{"formula": "AcMgIO6", "sg": "P312", "xc": "hybrid DFT (HSE06)", "computed band gap [eV]": 4.56}
{"formula": "Y3Cu3SeS5", "sg": "P31m", "xc": "HISS", "computed band gap [eV]": 2.88}
{"formula": "B4NPAs2", "sg": "P-4m2", "xc": "N12-SX", "computed band gap [eV]": 1.27}
{"formula": "Ba(SCN)Cl", "sg": "P21/m", "xc": "r2SCANh", "computed band gap [eV]": 5.22}
{"formula": "wadsleyite (magnesium orthosilicate)", "sg": "Imma", "case": "at 10 GPa", "xc": "r2SCANh", "computed band gap [eV]": 6.86, "measured": "Mg2SiO4 (forsterite, Pnma) at ambient pressure: band gap = 8.7 eV (300 K, normal-incidence specular reflectance)"}
{"formula": "Cs2SnSe3", "sg": "C2/m", "xc": "r2SCAN+rVV10", "computed band gap [eV]": 2.23}
{"formula": "SrMg5Sn3", "sg": "Cmcm", "xc": "DFT (r2SCAN)", "computed band gap [eV]": 0.00}
{"formula": "BeZnSi2As4", "sg": "P-42c", "xc": "hybrid DFT (HSE06)", "computed band gap [eV]": 1.28}
{"formula": "EuMg2Sb2", "sg": "P-3m1", "case": "on the r2SCAN+rVV10 structure", "xc": "r2SCANh", "computed band gap [eV]": 0.97}
{"formula": "Hf5N4", "sg": "I4/m", "xc": "DFT (PBEsol)", "computed band gap [eV]": 0.00}
{"formula": "TiPd2Cu", "sg": "I4/mmm", "case": "on the lattice of HfPd2Cu", "xc": "HISS+SOC", "computed band gap [eV]": 0.00}
{"formula": "ZrCoNiZn", "sg": "F-43m", "case": "+1% uniaxial strain along [111]", "xc": "DFT (r2SCAN)", "computed band gap [eV]": 0.00}
{"formula": "Ir2NiPtCu6", "sg": "Pm", "xc": "hybrid DFT (HSE06)", "computed band gap [eV]": 0.00}
{"formula": "C15H17N3", "sg": "P-1", "xc": "hybrid DFT (HSE06)", "computed band gap [eV]": 3.55}
{"formula": "Lu(ClO4)3·3H2O", "sg": "P-1", "xc": "DD-r2SCANH with spin-orbit coupling", "computed band gap [eV]": 10.77}
{"formula": "Pd8Zn2In", "sg": "Immm", "xc": "DFT (r2SCAN)", "computed band gap [eV]": 0.00}